First-principles data

Crystal; Space group; System; Method; Remark; Result
cubic Li2CaSi; F-43m; -; PBEsol; doubtful; static dielectric constant 29
rhombohedral Pt3Cu4; R3m; biaxially strained by +2% in the (0001) plane, cell otherwise fixed; HSE06; -; density of states within about 0.2 eV of the Fermi energy 0.343 states/eV per atom
cassiterite (SnO2); -; point defect In_Sn; r2SCAN with HSE06 band edges; further charges may be stable; "(0/−) level relative to the valence band maximum 0.85 eV; (0/−) level's depth below the conduction band minimum 1.99 eV"
Fm-3m NiO(100) on Pnma CaZrO3(010); -; -; r2SCAN+rVV10 with HSE06 band edges; -; "barrier height for holes going from the film to the substrate 0.99 eV; barrier height for electrons going from the substrate to the film -0.02 eV"